DFT results

Within r2SCAN+rVV10, rhombohedral AgLi$_{4}$I$_{5}$ (R3m) is found to have a conventional cell volume (hexagonal axes, 30 atoms) of 850.8 Å³.
Cr2Ir3Cu (P4/mmm) was studied in SevenNet-0 (machine-learned potential), where its volume of the unit cell equals 80.41 Å³ and its number of formula units Z equals 1.
tetragonal AgLuP$_{2}$ (P4/nmm) was studied in DFT (PBEsol), where its volume of the conventional unit cell (Z = 2) equals 137.9 Å³.
BeCO3 (Ama2) was studied in PBE0, where its cell volume equals 207.2 Å³, its number of atoms in the cell equals 20 and its volume per atom equals 10.36 Å³.
Bi2In2Se5 (P3m1) was studied in r2SCAN+rVV10, where its volume of the unit cell (9 atoms) equals 264.1 Å³.
Within r2SCAN+rVV10, tetragonal NiTa (P4/mmm) is found to have a volume of the conventional unit cell (Z = 1) of 27.79 Å³.
Within DFT (r2SCAN), fergusonite gadolinium niobate is found to have a volume of the unit cell of 304.8 Å³ and a number of atoms in the cell of 24.
CuS (Pm-3m) was studied in DFT (PBE), where its volume of the unit cell (Z = 1) equals 28.68 Å³ and its volume per atom equals 14.34 Å³.